Crystal & Space group & Theory & Result \\
\hline
orthorhombic AsH2K & Pmmn & r2SCAN meta-GGA & electron effective mass along a 0.44 m_0; electron effective mass along [010] 0.47 m_0; me* along c 0.51 m_0 \\
Li4Y3PuSe8 & R-3m & r2SCAN meta-GGA & me* in the ab plane 6.5 m_0 \\
NaInGe2O6 & C2/c & r2SCAN meta-GGA & conduction-band effective mass along the bc-plane normal 0.33 m_0; me* along c 0.35 m_0; electron effective mass along [010] 0.36 m_0 \\
orthorhombic CsCuLa2S3Te & Cmcm & r2SCAN+rVV10 & electron effective mass along a 0.30 m_0; electron effective mass along [010] 0.77 m_0; me* along c 1.6 m_0 \\